{"compound": "scheelite-type thallium perrhenate", "method": "r2SCAN+rVV10", "net moment [μB/formula unit]": 0.00}
{"compound": "monoclinic Pt2LaCa7", "space_group": "#12", "method": "r2SCAN", "net moment [μB/formula unit]": 0.00}
{"compound": "hexagonal YLa", "space_group": "#194", "method": "PBE", "net moment [μB/formula unit]": 0.00}
{"compound": "ScHf6N8", "space_group": "Fm-3m", "method": "r2SCAN", "net moment [μB/formula unit]": 0.00}
{"compound": "monoclinic Ga2CuRh", "space_group": "#4", "method": "r2SCAN+rVV10", "net moment [μB/formula unit]": 0.00}
{"compound": "beta-tin tungstate", "method": "r2SCAN+U+rVV10", "net moment [μB/formula unit]": 0.00}
{"compound": "tetragonal Co4Ru", "space_group": "#87", "method": "PBEsol", "remark": "doubtful; another spin order may be lower", "net moment [μB/formula unit]": 3.58}
{"compound": "hexagonal Co3GdB2", "space_group": "#191", "method": "r2SCAN", "remark": "the magnetic order is undecided", "net moment [μB/formula unit]": 0.00}
{"compound": "monoclinic C8H7Co2O6P", "space_group": "#9", "method": "r2SCAN+rVV10", "net moment [μB/formula unit]": 0.00}
{"compound": "Ca2Y2O5", "space_group": "P21/m", "method": "r2SCAN", "net moment [μB/formula unit]": 0.00}
{"compound": "orthorhombic CrLaOS2", "space_group": "#62", "method": "r2SCAN+rVV10", "net moment [μB/formula unit]": 3.0}
{"compound": "cubic Co4MnMg", "space_group": "#216", "method": "PBE", "net moment [μB/formula unit]": 9.76}
{"compound": "monoclinic CoC6O2N6H8", "space_group": "#12", "method": "r2SCAN+rVV10", "remark": "the magnetic order is undecided", "net moment [μB/formula unit]": 3.00}
{"compound": "monoclinic iron oxychloride", "space_group": "#13", "method": "LDA+U", "net moment [μB/formula unit]": 0.00}
{"compound": "rhombohedral Sc4Tb3CaTe8", "space_group": "#166", "method": "r2SCAN", "remark": "4f moments left out", "net moment [μB/formula unit]": 0.00}
{"compound": "orthorhombic Pb3Ga3Yb2", "space_group": "#47", "method": "r2SCAN", "net moment [μB/formula unit]": 0.00}
{"compound": "rhombohedral NdKTe2", "space_group": "#166", "method": "PBEsol+U", "remark": "other calculations of this phase find no net moment", "net moment [μB/formula unit]": 3.0}
{"compound": "tetragonal CuC4N6", "space_group": "#136", "method": "AK13", "remark": "another spin order may be lower", "net moment [μB/formula unit]": 1.00}
{"compound": "tetragonal TaTi15Pb16O48", "space_group": "#107", "method": "r2SCAN", "net moment [μB/formula unit]": 0.00}
{"compound": "cubic AgMgP", "space_group": "#216", "method": "r2SCAN", "net moment [μB/formula unit]": 0.00}
{"compound": "kalsilite (KAlSiO4)", "space_group": "P63", "method": "HSE06", "net moment [μB/formula unit]": 0.00}
{"compound": "RbAu2Br7", "space_group": "P-1", "method": "r2SCAN+rVV10", "net moment [μB/formula unit]": 0.00}
{"compound": "cubic VPbSe3", "space_group": "#221", "method": "revPBE", "remark": "not the ground state; doubtful", "net moment [μB/formula unit]": 1.32}
{"compound": "BeWO4", "space_group": "P3121", "method": "r2SCAN", "net moment [μB/formula unit]": 0.00}
{"compound": "hexagonal ZnCuS2", "space_group": "#187", "method": "HSE06", "remark": "doubtful: a missing or small moment may come from starting with too little spin, or none", "net moment [μB/formula unit]": 0.00}
{"compound": "orthorhombic BeNaH3", "space_group": "#62", "method": "HSE06", "net moment [μB/formula unit]": 0.00}
{"compound": "monoclinic Fe6BP", "space_group": "#5", "method": "r2SCAN", "net moment [μB/formula unit]": 14.47}
{"compound": "hexagonal tungsten disilicide", "method": "r2SCAN", "net moment [μB/formula unit]": 0.00}
{"compound": "orthorhombic manganese(II) oxide", "space_group": "#31", "method": "r2SCAN+U", "net moment [μB/formula unit]": 0.00}
{"compound": "tetragonal BeCeGeH", "space_group": "#129", "method": "r2SCAN", "net moment [μB/formula unit]": 0.99}
{"compound": "K3UCl7", "space_group": "Cm", "method": "r2SCAN+U", "net moment [μB/formula unit]": 2.00}
{"compound": "trigonal Mg2EuN2", "space_group": "#164", "method": "r2SCAN", "remark": "the magnetic order is undecided", "net moment [μB/formula unit]": 7.0}